Q: What does DFT-r2SCAN give for TiPdGe (space group F-43m) (+1.5% biaxial strain in the (110) plane, other dimensions held)?
A: The energy relative to the unstrained cell is 7.584 meV/atom and the mean in-plane stress, positive in tension is 4.748 GPa.

Q: What does PET-OMat-S (machine-learned potential) give for double perovskite NaLa2TaO6 (shear strain of +4.5% between the [010] and [001] directions)?
A: The energy relative to the unstrained cell is 5.262 meV/atom and the shear stress is 2.646 GPa.

Task: estimate the r²SCAN+SOC result for Mg3TaN3 (space group Cmcm, no. 63) (biaxial ε∥ = -2%, (100) plane).
Answer: energy relative to the unstrained cell 4.359 meV/atom and mean in-plane stress, positive in tension -2.737 GPa

Task: estimate the CHGNet 0.3.0 (machine-learned potential) result for M'-YTaO4 (space group P2/c, no. 13) (biaxial ε∥ = -0.5%, (010) plane).
Answer: energy relative to the unstrained cell 0.440 meV/atom and mean in-plane stress, positive in tension -1.250 GPa

Task: estimate the rev-vdW-DF2 result for ordered In0.5Al0.5Sb (space group R3m, no. 160) (biaxial ε∥ = +1%, (0001) plane).
Answer: energy relative to the unstrained cell 1.846 meV/atom and mean in-plane stress, positive in tension 0.874 GPa

Task: estimate the MACE-MPA-0 (machine-learned potential) result for Ti7CoCu8 (space group Pmm2) (-1.5% uniaxial strain along [001]).
Answer: energy relative to the unstrained cell 1.032 meV/atom and uniaxial stress, positive in tension -1.631 GPa

Task: estimate the rigid-ion Morse (force field) result for Ba6SnO8 (space group Fm-3m) (+1.5% biaxial strain in the (001) plane).
Answer: energy relative to the unstrained cell 3.677 meV/atom and mean in-plane stress, positive in tension 1.815 GPa

Task: estimate the PET-MAD-S 1.6 (machine-learned potential) result for B19 MoRh (space group Pmma) (-2.4% uniaxial strain along [100]).
Answer: energy relative to the unstrained cell 10.17 meV/atom and uniaxial stress, positive in tension -9.377 GPa

Task: estimate the SevenNet-l3i5 (machine-learned potential) result for Nb5Mo3 (space group P4/mmm, no. 123) ((100) in-plane biaxial strain of +2%, no out-of-plane cell relaxation).
Answer: energy relative to the unstrained cell 17.84 meV/atom and mean in-plane stress, positive in tension 7.849 GPa

Q: What does WC give for RbBrF6 (space group R-3m) (+3% biaxial strain in the (10-10) plane, other dimensions held)?
A: The energy relative to the unstrained cell is 2.881 meV/atom and the mean in-plane stress, positive in tension is 0.841 GPa.

Task: estimate the DFT-PBEsol result for Pb3Si3N8 (space group P-6, no. 174) (biaxial ε∥ = +0.8%, (0001) plane).
Answer: energy relative to the unstrained cell 1.098 meV/atom and mean in-plane stress, positive in tension 1.779 GPa

Task: estimate the DFT-PBEsol result for Ba2HgSbBi (space group Cmc21, no. 36) (biaxial ε∥ = -1.5%, (001) plane).
Answer: energy relative to the unstrained cell 2.967 meV/atom and mean in-plane stress, positive in tension -0.834 GPa

Task: estimate the MACE-MPA-0 (machine-learned potential) result for W2Si3C5 (space group Imm2, no. 44) (uniaxial strain ε = -3% along [010]).
Answer: energy relative to the unstrained cell 6.446 meV/atom and uniaxial stress, positive in tension -5.988 GPa

Q: What does PET-MAD-S 1.6+D3(BJ) (machine-learned potential) give for Sn6GeSi5 (space group P3m1) (+1.5% biaxial strain in the (11-20) plane)?
A: The energy relative to the unstrained cell is 4.117 meV/atom and the mean in-plane stress, positive in tension is 1.593 GPa.

Q: What does vdW-DF-cx give for YZrIr2Al (space group I-4m2, no. 119) (uniaxial strain ε = -2.4% along [001]) (remark: doubtful)?
A: The energy relative to the unstrained cell is 5.069 meV/atom.

Task: estimate the Tersoff (force field) result for SiO2 (space group P212121, no. 19) (biaxial ε∥ = +1%, (001) plane).
Answer: energy relative to the unstrained cell 0.667 meV/atom and mean in-plane stress, positive in tension 0.700 GPa